{"formula": "Sn2GePb", "sg": "Pm", "xc": "LDA", "cell volume (12 atoms) [Å³]": 372.4, "volume per atom [Å³]": 31.03}
{"formula": "W₇Mo", "sg": "Pm3̄", "xc": "r²SCAN", "cell volume [Å³]": 128.8, "number of formula units Z": 1, "volume per atom [Å³]": 16.10}
{"formula": "Cs₂Cu₂SSe", "sg": "Amm2", "xc": "r²SCAN", "cell volume [Å³]": 423.7, "number of formula units Z": 2, "volume per atom [Å³]": 35.31}
{"formula": "Ba₂AuSb", "sg": "R3̄m", "xc": "r²SCAN", "cell volume (hexagonal axes, 12 atoms) [Å³]": 423.8}
{"formula": "Cs₅AuO₂Se", "sg": "P4/mmm", "xc": "r²SCAN", "cell volume (Z = 1) [Å³]": 337.6, "volume per atom [Å³]": 37.51}
{"formula": "In₃Te₂", "sg": "R3̄m", "xc": "r²SCAN", "cell volume (hexagonal axes, Z = 3) [Å³]": 466.4, "volume per atom [Å³]": 31.09}
{"formula": "Rb2Zn3GeP4", "sg": "C222", "xc": "r²SCAN", "cell volume [Å³]": 460.4, "number of formula units Z": 2}
{"formula": "NbMo₂PtS₈", "sg": "P6̄m2", "xc": "PBE+D3(BJ)", "cell volume (12 atoms) [Å³]": 214.9}
{"formula": "Pt₅Al", "sg": "C2/m", "xc": "MEAM (force field)", "cell volume [Å³]": 177.1, "number of formula units Z": 2}
{"formula": "RuCu2Al3", "sg": "P4/mmm", "xc": "PET-OMat-S (machine-learned potential)", "cell volume [Å³]": 80.47, "number of atoms in the cell": 6}
{"formula": "TaSiC₂", "sg": "P3m1", "xc": "SevenNet-0 (machine-learned potential)", "cell volume [Å³]": 146.0, "number of formula units Z": 3}
{"formula": "ScHf₃Ti₂", "sg": "Amm2", "xc": "r²SCAN", "cell volume (Z = 2) [Å³]": 250.4}